formula	symmetry	functional	remark	magnetic moment [μB per formula unit]
Cu2MgSiSeS3	Pmn21	r²SCAN	-	0.00
Ni8Fe3	C2/m, #12	r²SCAN	-	14.34
CuCoBa4O6	C2/m, #12	r²SCAN+rVV10	another spin order may be lower	2.00
Cu2AgPSe3S	Pmn2_1, #31	r²SCAN	-	0.00
SnK2Se2	Pnma, #62	r²SCAN	-	0.00
MnLi5N4	I-42m, #121	r²SCAN	-	0.00
ScMnTlSe3	R3m, #160	r²SCAN	-	0.00
FeMgTlCl5	C2/c, #15	r²SCAN+U+rVV10	-	0.00
Ni2Ce3Si8	Cmmm, #65	GGA-PBE	-	1.13
AlMn4Ti3	P4/mmm, #123	r²SCAN	-	6.82
Ba2Cr2OSe2F2	I4/mmm	HSE	not the ground state	8.00
Pt2CoTi3	P4/mmm, #123	r²SCAN	-	2.0